HSE06 gives Tl3Tm2ScTe6 in C2/m (remark: 4f levels left out) a computed minimum direct band gap of 1.29 eV.
GW (G0W0@r2SCAN) gives barium hydroxide bromide (Ba(OH)Br) in No. 62 a computed minimum direct band gap of 7.03 eV, a quasi-particle pole strength at the valence band top of 0.79, a Z factor at the conduction band edge of 0.86, a computed fundamental gap including spin–orbit effects of 6.95 eV and a computed minimum direct band gap with spin-orbit coupling of 6.95 eV.